DFT results

Task: estimate the r2SCAN+rVV10 with HSE06 band edges result for the X₁-La₂SiO₅(100)/monoclinic Ta₂O₅(110) interface.
Answer: valence-band edge of La₂SiO₅ above that of Ta₂O₅ -0.0324 eV and conduction-band edge of La₂SiO₅ above that of Ta₂O₅ 1.52 eV

Q: What does r2SCAN+rVV10 with HSE06 band edges give for the tetragonal Cu₂ZnSnSe₄(100)/rhombohedral SrCN₂(011̄2) interface?
A: The valence-band edge of Cu₂ZnSnSe₄ above that of SrCN₂ is -0.36 eV and the conduction-band edge of Cu₂ZnSnSe₄ above that of SrCN₂ is -4.00 eV.